formula & space group & system & theory & remark & result \\
\hline
Y₄AsS₃ & Pm3̄m & - & r²SCAN & - & CIE L* 64; CIE a* 37; yellowness (b*) 42; C* (CIELAB color) 56 \\
Sn3(P2O7)2 & P21/c & - & r²SCAN & - & average on-site force constant of Sn 244 N/m; average on-site force constant of P 993 N/m; average on-site force constant of O 352 N/m \\
Ga₄La₂Sr & Immm & - & r²SCAN & - & real part of the dielectric constant at a wavelength of 633 nm 3.1; imaginary part of the relative permittivity at 633 nm 19 \\
Au₅Ag₃ & Amm2 & - & GGA-PBEsol & - & density of states N(E) averaged over approximately EF ± 0.2 eV 0.305 states/eV per atom \\
AgNi₃ & Pm3̄m & - & BLYP & - & total magnetic moment per atom 0.40 μ_B/atom \\
Mg3HgS4 & Pmn21 & Mg vacancy, site 4b at 0.25 0.67 0.0, in the growth that favours it most & r2SCAN with HSE06 band edges & further charges may be stable & E_form at the VBM (q = -2) 5.54 eV \\
InCe₃Na₃S₈ & R3̄m & - & r2SCAN+rVV10 & - & mean Bader effective charge QB of Na 0.86 e; mean Bader effective charge QB of Ce 1.94 e; mean Bader effective charge QB of In 1.43 e; mean Bader effective charge QB of S -1.23 e \\
PuK₃Cs₂O₆ & C2/m & - & r2SCAN shifted to the HSE06 gap & - & threshold energy for direct absorption of 1 per micrometer 3.54 eV; calculated onset–gap separation (E_onset − E_gap) 0.09 eV; threshold energy for direct absorption of 10 per micrometer 3.61 eV; α at 589 nm (direct transitions only) 0.00 per μm; photovoltaic efficiency limit of a 0.5 μm film from direct optical transitions 1.1 % \\
K2Tl2IrO6 & C2/m & - & r²SCAN & - & density of states at the Fermi energy 0.25 per eV per atom \\
GaY₄Te₃ & Cmmm & - & r2SCAN+rVV10 & - & average interband ε₂ between 800 and 2500 nm 13 \\
Cd₂GeP₄ & Pnma & 600 K & r²SCAN & - & ω at 50% κph accumulation 36 cm-1; ω at 90% κph accumulation 118 cm-1 \\
LiCaVO4 & Cmcm & - & r²SCAN & - & calculated smallest valence-to-conduction band separation at the same k-point 4.03 eV \\